{"formula": "HfSi", "sg": "I41/amd", "xc": "r²SCAN", "energy given off on taking up solid Al [eV per Al atom]": 0.02, "mass that the first step takes up as Al [%]": 39.2}